{"compound": "Ca2CdTe5Zn2", "space_group": "I-4m2", "method": "MS-PBEl", "unit-cell volume (20 atoms) [Å³]": 729.2}
{"compound": "BIn3PSb3", "space_group": "R3m", "method": "r²SCAN+SOC", "unit-cell volume (hexagonal axes, 24 atoms) [Å³]": 682.6}
{"compound": "CoGe2Na2O6", "space_group": "Fdd2", "method": "PBE+U", "unit-cell volume [Å³]": 1278, "number of formula units Z": 8, "volume per atom [Å³]": 14.52}
{"compound": "L12 Ag3Au", "method": "PET-OMat-S (machine-learned potential)", "unit-cell volume (Z = 1) [Å³]": 71.26}